delafossite copper indium oxide, electron carriers by PBEsol on HSE06 bands => highest phonon energy ħω_max 87 meV
SbSnV₆ (Pm3̄) by PBEsol with spin–orbit coupling => highest phonon energy ħω_max 34 meV
InN₂Zr₃ (P6₃/mmc) by r²SCAN => highest phonon energy ħω_max 63 meV
AlNaSi (P4/nmm) by r²SCAN => highest phonon energy ħω_max 52 meV
A15 Mo3Os (Pm-3n) by PBEsol with spin–orbit coupling => highest phonon energy ħω_max 36 meV
GaIrTi (P6̄2m) by PBEsol with spin–orbit coupling => highest phonon energy ħω_max 41 meV
CuHfNiSi₂ (I4̄m2) by r²SCAN => highest phonon energy ħω_max 66 meV
Rh₄Si₂Y (Pnma) by PBEsol => highest phonon energy ħω_max 50 meV